[r²SCAN+D3(BJ)] NbCdI4 (space group C2/m): cell volume V = 403.9 Å³, number of formula units Z = 2
[PET-OMAD-S (machine-learned potential)] Ag3SiTe4 (space group Pmn2_1): conventional cell volume (16 atoms) = 472.4 Å³
[PBEsol] MgRuSn (space group Pmmm): unit cell volume = 60.49 Å³, number of atoms in the cell = 3
[SevenNet-0 (machine-learned potential)] Ba2GaSi (space group Amm2): unit cell volume (8 atoms) = 271.2 Å³
[r²SCAN+rVV10] wurtzite MnSe: cell volume V = 98.56 Å³, number of formula units Z = 2
[PBEsol] Nb2S5 (space group Pmmn): unit-cell volume = 377.1 Å³, number of formula units Z = 2
[SCAN+rVV10] SiC2N4 (space group Pn-3m): unit-cell volume = 290.9 Å³, number of atoms in the cell = 14, volume per atom = 20.78 Å³
[revTPSS] GeSi5 (space group P3m1): volume of the unit cell (Z = 1) = 123.4 Å³
[PBEsol] HfCrSi2C4 (space group P3m1): cell volume V (8 atoms) = 93.40 Å³, volume per atom = 11.68 Å³
[PBE] TlSe-type InGaSe2: cell volume (16 atoms) = 427.7 Å³
[MACE-MPA-0 (machine-learned potential)] SnGe2SiS8 (space group P-4): cell volume V (12 atoms) = 309.0 Å³
[r2SCAN] MnRuPt6 (space group Fm-3m): cell volume (32 atoms) = 479.0 Å³
[r2SCAN] LiSm2OsO6 (space group P2_1/c): volume of the conventional unit cell (Z = 2) = 236.8 Å³, volume per atom = 11.84 Å³
[PBEsol] CdZnS2 (space group P-4m2): unit cell volume (4 atoms) = 87.48 Å³
[r²SCAN+rVV10] C4H8Br4STe (space group P-1): cell volume (36 atoms) = 576.4 Å³
[LDA] Au2B (space group P63/mmc): cell volume V = 82.50 Å³, number of atoms in the cell = 6
[PET-OMat-S (machine-learned potential)] GeO2 (space group Ama2): volume of the unit cell (Z = 8) = 408.3 Å³
[Stillinger-Weber (force field)] Cd2Zn2SeTe3 (space group Pmm2): cell volume V = 235.6 Å³, number of atoms in the cell = 8
[r2SCAN] Mn5Fe4Si3 (space group P-3m1): unit cell volume (Z = 1) = 135.4 Å³
[MACE-MPA-0 (machine-learned potential)] LiAg3 (space group Fmmm): unit cell volume (16 atoms) = 277.4 Å³
[r2SCAN] InGa3AlN5 (space group R3m): unit cell volume (hexagonal axes, 30 atoms) = 359.5 Å³
[r2SCAN] Co2Rh3 (space group R-3m): volume of the conventional unit cell (hexagonal axes, Z = 3) = 192.9 Å³
[LDA] CSi9 (space group Imm2): cell volume (Z = 2) = 347.0 Å³
[PET-OMat-S (machine-learned potential)] FeZn12 (space group Im-3): cell volume (Z = 2) = 391.1 Å³
[PBEsol] PbSn4SeTe4 (space group I4mm): unit cell volume (20 atoms) = 613.7 Å³, volume per atom = 30.69 Å³
[r²SCAN+rVV10] Zn2GaAlSb2Se2 (space group P2_1): unit cell volume = 408.2 Å³, number of atoms in the cell = 16
[r2SCAN] Th5Pa3N8 (space group R-3m): cell volume V (hexagonal axes, Z = 3) = 787.2 Å³
[HSE06+D3] LiSn3 (space group I-42d): unit cell volume = 393.8 Å³, number of atoms in the cell = 16
[HSE06+D3(BJ)] ZrSHCl (space group R3m): volume of the conventional unit cell (hexagonal axes) = 192.7 Å³, number of formula units Z = 3, volume per atom = 16.06 Å³
[r2SCAN] Sr8Ca (space group I4/mmm): cell volume = 991.4 Å³, number of formula units Z = 2
[PBEsol] Y2AlCoO6 (space group P-6m2) (remark: not the ground state): conventional cell volume = 117.3 Å³, number of atoms in the cell = 10
[r2SCAN] Pd3Sn (space group R-3m): cell volume V (hexagonal axes) = 192.2 Å³, number of atoms in the cell = 12